Computed values

We ran r²SCAN+rVV10 on La6AsP2Se3 (C2/m) and found that its unit cell volume (Z = 2) is 676.6 Å³.
We ran r2SCAN meta-GGA on Ba3Cu2O5 (Immm) and found that its unit-cell volume is 324.6 Å³ and its number of formula units Z is 2.
We ran r²SCAN+D3(BJ) on TiMoReS6 (No. 8) and found that its conventional cell volume is 322.3 Å³, its number of formula units Z is 2 and its volume per atom is 17.90 Å³.
When SrMg2PtPb (No. 107) is calculated with HSE06 hybrid DFT, the cell volume is 254.8 Å³ and the number of formula units Z is 2.
When TiRe3Pd10Cu2 (No. 47) is calculated with DFT (PBEsol), the volume of the conventional unit cell is 227.2 Å³, the number of formula units Z is 1 and the volume per atom is 14.20 Å³.
We ran vdW-DF-cx on TaSeI (No. 12) and found that its volume of the conventional unit cell is 301.2 Å³ and its number of atoms in the cell is 12.
When RbKAgP (No. 11) is calculated with DFT (PBEsol), the cell volume (Z = 2) is 230.1 Å³.
We ran r2SCAN meta-GGA on MnCo2FeN (No. 123) and found that its volume of the unit cell (Z = 1) is 53.92 Å³ and its volume per atom is 10.78 Å³.
When millerite (NiS) (No. 160) is calculated with optB86b-vdW, the volume of the conventional unit cell (hexagonal axes) is 245.1 Å³ and the number of formula units Z is 9.
When wurtz-stannite Cu2HgSiS4 is calculated with PET-OMat-S (machine-learned potential), the conventional cell volume (Z = 2) is 314.8 Å³.
We ran PET-OMat-S (machine-learned potential) on Al2B2N3P (P3m1) and found that its volume of the conventional unit cell (Z = 1) is 79.63 Å³.
We ran r2SCAN meta-GGA on CaIn2S4 (No. 74) and found that its unit-cell volume is 677.6 Å³, its number of formula units Z is 4 and its volume per atom is 24.20 Å³.